Simulation summary

At the BLYP+D3 level, CaSr$_{2}$NP (Imma, No. 74) shows a cell volume (20 atoms) of 485.8 Å³.